DFT results

Within DFT-PBE, WMnP2Br2 [P-6m2] (remark: another spin order may be lower) is found to have a total spin moment per formula unit of 4.92 μB.
Within DFT-r2SCAN, Fe3C [Pnma] is found to have a total spin moment per formula unit of 6.37 μB.
Within r2SCAN+U, Li2MnTiO4 [P4122] is found to have a total spin moment per formula unit of 0.00 μB.
CaSiTe3 [R-3] was studied in r2SCAN+rVV10, where its total spin moment per formula unit equals 0.00 μB.